Formula  Space group  Theory  Electronic specific-heat coefficient γ [mJ/(mol K²)]
Pt2NiGa  P4/mmm  PBEsol+DMFT  18.056